Q: What does r²SCAN+rVV10 give for melt-quenched amorphous Si<sub>74</sub>C<sub>20</sub>N<sub>6</sub> (2.515 g/cm3) (remark: a learned potential made the glass)?
A: The Cahill minimum lattice thermal conductivity at 300 K is 1.3 W m⁻¹ K⁻¹, the Cahill-Pohl lower limit to the thermal conductivity at high T is 1.6 W m⁻¹ K⁻¹, the v<sub>L</sub> is 8.43 km/s and the shear sound velocity is 5.10 km/s.

Q: What does r²SCAN give for orthorhombic YVO<sub>4</sub> (yttrium vanadate) (Cmcm, orthorhombic)?
A: The EFG V<sub>zz</sub> (Y) is 7.83 ×10²¹ V/m², the asymmetry parameter of the electric field gradient at Y is 0.60, the EFG V<sub>zz</sub> (V) is 1.69 ×10²¹ V/m², the asymmetry parameter of the electric field gradient at V is 0.15, the magnitude of C<sub>Q</sub>(V) is 2.13 MHz and the V NQR frequency ν<sub>NQR</sub> (highest line) is 0.455 MHz.